DFT-r2SCAN run on Cu2AsPO7 in Cm finished: stiffness matrix element C11 = 97.7 GPa, stiffness matrix element C12 = 46.0 GPa, stiffness matrix element C13 = 73.7 GPa, stiffness matrix element C22 = 252 GPa, stiffness matrix element C23 = 128 GPa, stiffness matrix element C33 = 215 GPa
DFT-r2SCAN run on Y2MgNi4Ge3 in P-4m2 finished: stiffness matrix element C11 = 192 GPa, stiffness matrix element C12 = 63.9 GPa, stiffness matrix element C13 = 101 GPa, stiffness matrix element C33 = 165 GPa, stiffness matrix element C44 = 50.5 GPa, stiffness matrix element C66 = 44.5 GPa